PBEsol+DMFT run on NiS2 [Pa-3], on the lattice of AgS2 finished: electronic specific heat coefficient = 17.232 mJ/(mol K²)
PET-MAD, harmonic, at constant volume, on a structure that the potential relaxed and DFT didn't run on monoclinic K2Ba2SCl4 [Cm] finished: harmonic vibrational heat capacity at T = 298 K using a machine-learning force field (MLFF) = 216.9 J/(mol K)
r²SCAN run on tetragonal CaY2Ag2 [P4/mbm] finished: energy above hull (E_hull) = 55 meV per atom, cohesive energy per atom = 3.42 eV atom⁻¹, DOS at the Fermi level = 1.07 per eV per atom, bare linear specific-heat coefficient γb = 12.60 mJ/(mol K²), density ρ = 5.34 g/cm^3
r²SCAN run on monoclinic Y8PdAg2 [C2/m] finished: energy above hull (E_hull) = 51 meV per atom, cohesive energy per atom = 4.14 eV atom⁻¹, DOS at the Fermi level = 0.85 per eV per atom, bare linear specific-heat coefficient γb = 22.0 mJ/(mol K²), density ρ = 5.65 g/cm^3
r²SCAN run on hexagonal YPdCu [P-6m2] finished: energy above hull (E_hull) = 70 meV per atom, cohesive energy per atom = 4.60 eV atom⁻¹, DOS at the Fermi level = 0.56 per eV per atom, bare linear specific-heat coefficient γb = 3.93 mJ/(mol K²), density ρ = 7.47 g/cm^3
a learned potential, harmonic, at constant volume, without any electrons' part, on a structure that the potential relaxed and DFT didn't run on rhombohedral Ti4WC5 [R-3m], element: W finished: harmonic vibrational heat capacity at T = 298 K using a machine-learning force field (MLFF) = 170 J/(mol K)
r²SCAN run on Ti6CrSb2 [P-62m] finished: energy above hull (E_hull) = 80 meV per atom, cohesive energy per atom = 4.39 eV atom⁻¹, DOS at the Fermi level = 0.72 per eV per atom, bare linear specific-heat coefficient γb = 15.30 mJ/(mol K²), density ρ = 6.03 g/cm^3, SOC-corrected formation energy = -0.314 eV atom⁻¹
r²SCAN run on Ag2Bi [Fd-3m] finished: energy above hull (E_hull) = 105 meV per atom, cohesive energy per atom = 2.57 eV atom⁻¹, DOS at the Fermi level = 0.29 per eV per atom, bare linear specific-heat coefficient γb = 2.04 mJ/(mol K²), density ρ = 10.85 g/cm^3, SOC-corrected formation energy = 0.133 eV atom⁻¹
r²SCAN run on monoclinic La3RhGa3 [C2/m] finished: energy above hull (E_hull) = 46 meV per atom, cohesive energy per atom = 4.42 eV atom⁻¹, DOS at the Fermi level = 0.71 per eV per atom, bare linear specific-heat coefficient γb = 11.76 mJ/(mol K²), density ρ = 6.89 g/cm^3
r²SCAN run on tetragonal Au3Cd [I4/mmm] finished: energy above hull (E_hull) = 0.0 meV per atom, cohesive energy per atom = 2.99 eV atom⁻¹, DOS at the Fermi level = 0.24 per eV per atom, bare linear specific-heat coefficient γb = 2.24 mJ/(mol K²), density ρ = 16.19 g/cm^3, SOC-corrected formation energy = -0.154 eV atom⁻¹
r²SCAN run on Ni5Pt6Ge [Immm] finished: energy above hull (E_hull) = 24 meV per atom, cohesive energy per atom = 5.28 eV atom⁻¹, DOS at the Fermi level = 0.92 per eV per atom, bare linear specific-heat coefficient γb = 25.9 mJ/(mol K²), density ρ = 15.89 g/cm^3, SOC-corrected formation energy = -0.161 eV atom⁻¹
r²SCAN run on cubic Ti2FeCo [Fm-3m] finished: energy above hull (E_hull) = 0.0 meV per atom, cohesive energy per atom = 5.01 eV atom⁻¹, DOS at the Fermi level = 0.44 per eV per atom, bare linear specific-heat coefficient γb = 4.20 mJ/(mol K²), density ρ = 6.60 g/cm^3
r²SCAN run on orthorhombic GaAl5Sb6 [C222] finished: lowest zone-centre optic mode frequency (negative when imaginary) = 61.23 cm^-1, αV/3 (300 K) = 4.855 ppm/K, Gruneisen gamma at room temperature = 0.628, heat capacity Cp at room temperature = 275.3 J/(mol K), absolute entropy at 298.15 K = 396.2 J/(mol K)
r2SCAN+DMFT at 600 K with a fixed double counting run on Ti4MnInGaAl [Pmmm], double counting: fixed, bands: r2scan, kelvin: 600 finished: magnetic-ion contribution to the states at the poorer edge of the DMFT gap (0 if there is no gap or a wide band sets it) = 0.00 %, electronic heat capacity coefficient by DMFT = 43.2 mJ/(mol K²)
r²SCAN run on tetragonal Mn3Pt12Al [P4/mmm] finished: energy above hull (E_hull) = 5 meV per atom, cohesive energy per atom = 5.65 eV atom⁻¹, DOS at the Fermi level = 0.73 per eV per atom, bare linear specific-heat coefficient γb = 27.7 mJ/(mol K²), density ρ = 17.66 g/cm^3, SOC-corrected formation energy = -0.541 eV atom⁻¹
r²SCAN run on tetragonal Y2VIr4Si3 [P-4m2] finished: energy above hull (E_hull) = 0.0 meV per atom, cohesive energy per atom = 6.62 eV atom⁻¹, DOS at the Fermi level = 0.53 per eV per atom, bare linear specific-heat coefficient γb = 12.6 mJ/(mol K²), density ρ = 10.72 g/cm^3, SOC-corrected formation energy = -1.068 eV atom⁻¹
PBEsol+DMFT run on rhombohedral Au2RuBr6 [R-3], in the Ag2RuBr6 lattice finished: electronic specific heat coefficient = 36.036 mJ/(mol K²)
r²SCAN run on ScV2Al4 [I4/mmm] finished: energy above hull (E_hull) = 0.0 meV per atom, cohesive energy per atom = 4.41 eV atom⁻¹, DOS at the Fermi level = 0.36 per eV per atom, bare linear specific-heat coefficient γb = 5.95 mJ/(mol K²), density ρ = 3.73 g/cm^3
r2SCAN+U run on rhombohedral Ca7NiIr2O12 [R32] finished: CV at 50 K = 64 J/(mol K), CV at 100 K = 202 J/(mol K), CV at 200 K = 374 J/(mol K), CV at 298 K = 451 J/(mol K), CV at 600 K = 519 J/(mol K), CV at 1000 K = 539 J/(mol K)
r²SCAN run on orthorhombic VW3Mo2 [Cmmm] finished: energy above hull (E_hull) = 19 meV per atom, cohesive energy per atom = 6.70 eV atom⁻¹, DOS at the Fermi level = 0.45 per eV per atom, bare linear specific-heat coefficient γb = 6.42 mJ/(mol K²), density ρ = 14.29 g/cm^3, SOC-corrected formation energy = -0.052 eV atom⁻¹
r²SCAN run on MgLuYAl [F-43m] finished: lowest zone-centre optic mode frequency (negative when imaginary) = 136.5 cm^-1, αV/3 (300 K) = 11.84 ppm/K, Gruneisen gamma at room temperature = 1.287, heat capacity Cp at room temperature = 96.80 J/(mol K), absolute entropy at 298.15 K = 141.20 J/(mol K)
r²SCAN run on monoclinic V4Fe [C2/m] finished: energy above hull (E_hull) = 41 meV per atom, cohesive energy per atom = 4.70 eV atom⁻¹, DOS at the Fermi level = 0.85 per eV per atom, bare linear specific-heat coefficient γb = 9.95 mJ/(mol K²), density ρ = 6.80 g/cm^3
r²SCAN run on monoclinic Na3U2NpS6 [C2/m] finished: energy above hull (E_hull) = 1 meV per atom, cohesive energy per atom = 4.83 eV atom⁻¹, DOS at the Fermi level = 0.09 per eV per atom, bare linear specific-heat coefficient γb = 2.4 mJ/(mol K²), density ρ = 5.65 g/cm^3, SOC-corrected formation energy = -1.784 eV atom⁻¹
r²SCAN run on tetragonal Pd9CuAg2 [P4/mmm] finished: energy above hull (E_hull) = 9 meV per atom, cohesive energy per atom = 3.91 eV atom⁻¹, DOS at the Fermi level = 1.09 per eV per atom, bare linear specific-heat coefficient γb = 30.8 mJ/(mol K²), density ρ = 11.41 g/cm^3